First-principles data

Calculations on Au1 Cs4 F1 S1 (space group I4mm) with r²SCAN+rVV10 yield a formation energy relative to the convex hull of 50 meV per atom, an energy of cohesion of 2.98 eV per atom, a ρ of 4.84 g cm⁻³ and a SOC-corrected formation energy of -1.405 eV per atom. With CAM-B3LYP, we obtain for ruthenium diselenide (space group Pa-3) (structure from r2SCAN relaxation) a calculated Eg of 4.0 eV. In the lab, it shows a band gap of 0.9 eV.